Simulation summary

DFT (r2SCAN) predicts that tetragonal TaO(PO4) (tantalum oxyphosphate) (space group P4/n, #85) has a theoretical density of 5.84 g/cm^3, an energy above the lowest-energy combination of other phases of 20 meV per atom and an E_coh per atom of 6.44 eV per atom.

DFT (r2SCAN) gives AuVS2 (space group P63/mmc) (no spin) a theoretical density of 7.69 g/cm^3 and an E_coh per atom of 4.33 eV per atom.